Computed values

- AgMnMo2O8 in P2/c: PBE+U volume of the conventional unit cell 296.9 Å³, number of formula units Z 2
- Ir1 Mn1 Zr1 in Imma: r²SCAN volume of the conventional unit cell 195.7 Å³, number of formula units Z 4
- Ba2Mg2CuAg in Imma: PET-MAD-S 1.6 (machine-learned potential) volume of the conventional unit cell (Z = 4) 727.8 Å³
- Mg in P2/m: r2SCAN+rVV10 volume of the conventional unit cell 1571 Å³, number of atoms in the cell 64, volume per atom 24.54 Å³
- Ba1 O6 Pb1 Zr2 in P4mm: MACE-MPA-0 (machine-learned potential) volume of the conventional unit cell (Z = 1) 152.8 Å³
- Mg1 O3 V2 in C2/m: r2SCAN+rVV10 volume of the conventional unit cell (Z = 4) 229.9 Å³, volume per atom 9.580 Å³
- Pa3Co3Sb4 in I-43d: r²SCAN volume of the conventional unit cell 809.6 Å³, number of formula units Z 4
- Cl3 Na1 Zn1 in R-3: r²SCAN volume of the conventional unit cell (hexagonal axes, 30 atoms) 661.2 Å³